With strained cells' levels (r²SCAN, without spin-orbit coupling), we obtain for ordered SnSe0.5S0.5 (P2_1/c) (temperature: 600, bands: hse06, carriers: holes, doping: 19) a DP constant for holes of 4.2 eV.
Calculations on TlRh5S8 (C2/m) (temperature: 600, bands: hse06, carriers: holes, doping: 19) with strained cells' levels (r²SCAN, without spin-orbit coupling) yield a DP constant for holes of 1.5 eV.
With strained cells' levels (r²SCAN, without spin-orbit coupling), we obtain for 6H-SiC (P6_3mc) a DP constant for holes of 4.1 eV.
Calculations on Tl3GeTe3 (R-3) (temperature: 600, bands: hse06, carriers: holes, doping: 19) with strained cells' levels (r²SCAN, without spin-orbit coupling) yield a DP constant for holes of 1.6 eV.